Computed values

Ta3MnRu2 (P4/mmm)
functional: r²SCAN
conventional cell volume (Z = 1): 91.22 Å³

In$_2$Ni$_4$ScLa (P$\bar{6}$m2, #187)
functional: DFT-LDA
conventional cell volume (8 atoms): 133.2 Å³

Ag$_5$Ge$_2$ (R$\bar{3}$m, #166)
functional: SCAN
conventional cell volume (hexagonal axes, 21 atoms): 378.0 Å³

TaSiC$_2$ (R3m, #160)
functional: vdW-DF-cx
conventional cell volume (hexagonal axes): 148.6 Å³
number of formula units Z: 3

Hf$_3$AsN (Cmcm, #63)
functional: r²SCAN
conventional cell volume (20 atoms): 319.8 Å³

NaZnP (F-43m)
functional: GGA-PBEsol
conventional cell volume (12 atoms): 221.9 Å³

Si$_2$GeSn (P3m1, #156)
functional: DFT-LDA
conventional cell volume: 183.3 Å³
number of formula units Z: 2

Pb$_2$Tl$_3$Br$_8$ (C2/m, #12)
functional: r2SCAN+rVV10
conventional cell volume: 924.8 Å³
number of atoms in the cell: 26

NiPdRu$_2$Si$_4$ (Pm, #6)
functional: PET-OMat-S (machine-learned potential)
conventional cell volume (8 atoms): 108.9 Å³

SnPtSe$_4$ (C2/m, #12)
functional: r2SCAN+rVV10
conventional cell volume: 285.2 Å³
number of atoms in the cell: 12

Zn$_4$Sc$_3$Si$_2$ (P$\bar{6}$2m, #189)
functional: HSE12s
conventional cell volume: 151.3 Å³
number of formula units Z: 1

NiCo$_2$Fe (P4mm, #99)
functional: GGA-PBE
conventional cell volume: 44.45 Å³
number of atoms in the cell: 4

sodium hafnate (C2/c, #15)
functional: GGA-PBEsol
conventional cell volume (Z = 4): 354.0 Å³

W$_3$NbTa$_2$C$_5$ (P1, #1)
functional: optB88-vdW
conventional cell volume: 129.1 Å³
number of atoms in the cell: 11

perovskite OsNaO$_3$
functional: optB88-vdW
conventional cell volume: 219.2 Å³
number of formula units Z: 4
volume per atom: 10.96 Å³

Os$_4$Ac$_3$Ge$_{13}$ (I$\bar{4}$m2, #119)
functional: r²SCAN
conventional cell volume: 816.4 Å³
number of atoms in the cell: 40